| Formula | Symmetry | Functional | Result |
|---|---|---|---|
| CaPbTi2O6 | I4mm | PBE+U | unit cell volume 268.9 Å³; number of formula units Z 2; volume per atom 13.45 Å³ |
| NbVInC | P-3m1, trigonal | GGA-PBEsol | unit cell volume 114.4 Å³; number of atoms in the cell 8 |
| Ag7Pd2 | I4/mmm, tetragonal | r2SCAN meta-GGA | unit cell volume (Z = 2) 301.1 Å³; volume per atom 16.73 Å³ |
| NaBiO3 | C2/m | SevenNet-0 (machine-learned potential) | unit cell volume 315.9 Å³; number of formula units Z 4 |